- N2 Sc1 Ti1 in Fd-3m, no. 227: r²SCAN unit-cell volume 659.2 Å³, number of formula units Z 16
- B1 Li3 N2 in C2/m, no. 12: LDA unit-cell volume 104.4 Å³, number of atoms in the cell 12
- Bi1 Cu1 in Pmma, no. 51: r2SCAN+rVV10 unit-cell volume 173.3 Å³, number of atoms in the cell 8
- O4 Se1 Zn1 in Cmcm, no. 63: RPBE unit-cell volume 320.3 Å³, number of atoms in the cell 24
- Be1 O1 in F-43m, no. 216: Tersoff (force field) unit-cell volume (8 atoms) 59.32 Å³
- GaB2 in P6/mmm: vdW-DF3-opt1 unit-cell volume (3 atoms) 28.37 Å³, volume per atom 9.455 Å³
- calcite-type AlBO3: r²SCAN unit-cell volume (hexagonal axes) 237.3 Å³, number of atoms in the cell 30, volume per atom 7.910 Å³
- Co2 Cu1 Nb1 in P4/mmm, no. 123: r²SCAN unit-cell volume 48.34 Å³, number of atoms in the cell 4, volume per atom 12.08 Å³
- SrPbPBr in Pmm2: GGA-PBEsol unit-cell volume 160.0 Å³, number of formula units Z 1
- CaNiAuSi2 in I-4m2: HSE12s unit-cell volume 170.0 Å³, number of formula units Z 2
- ZrAuAl in Cmcm: PET-OMat-S (machine-learned potential) unit-cell volume (Z = 4) 221.4 Å³
- ordered Mg0.5Zn0.5Te in P-4m2, no. 115: PET-OMAD-S+D3(BJ) (machine-learned potential) unit-cell volume (8 atoms) 235.3 Å³
- Cd1 Hg1 Se3 Zn1 in C222, no. 21: Stillinger-Weber (force field) unit-cell volume 625.9 Å³, number of formula units Z 4, volume per atom 26.08 Å³
- Cd2Hg2ZnSe5 in Imm2: GGA-PBEsol unit-cell volume (20 atoms) 544.4 Å³
- Au1 Pd4 in Fmmm, no. 69: GGA-PBEsol unit-cell volume (Z = 4) 300.7 Å³
- Al5 La2 Rh3 in Ibam, no. 72: r²SCAN unit-cell volume 765.6 Å³, number of atoms in the cell 40
- Fe1 Ni2 O4 in Fd-3m, no. 227: GGA-PBEsol (remark: doubtful) unit-cell volume 510.7 Å³, number of atoms in the cell 56, volume per atom 9.120 Å³
- Ag2 Se1 in P2_12_12_1, no. 19: r²SCAN unit-cell volume (Z = 4) 241.3 Å³
- Au1 Ge2 La2 Zn1 in Pmm2, no. 25: r²SCAN unit-cell volume (6 atoms) 142.4 Å³, volume per atom 23.73 Å³
- Cu1 Mn1 Zn2 in Fm-3m, no. 225: r²SCAN unit-cell volume (Z = 4) 211.8 Å³
- MgIn2N2 in P63/mmc: r²SCAN unit-cell volume 145.4 Å³, number of formula units Z 2, volume per atom 14.54 Å³
- ZrGeSi4N8 in F-43m: GFN1-xTB (tight binding) unit-cell volume (Z = 4) 547.0 Å³, volume per atom 9.767 Å³
- Sc2 Te1 in C2/m, no. 12: r2SCAN+rVV10 unit-cell volume (18 atoms) 428.0 Å³
- Al2 Lu1 O6 Sc1 in Pmc2_1, no. 26: r²SCAN unit-cell volume 192.2 Å³, number of formula units Z 2